crystal  space group  case  experiment  theory  bulk modulus [GPa]
VZn₈  I4/mmm, No. 139  -  -  r²SCAN  96
scheelite SrWO4  I41/a  -  bulk modulus 64 GPa  r2SCAN+U  74
ScCu2O4  I41/a  on the lattice of GdCu2O4  -  MACE-MPA-0 (machine-learned potential)  91
La₂AuGaAl₆  P4mm, No. 99  -  -  r²SCAN  84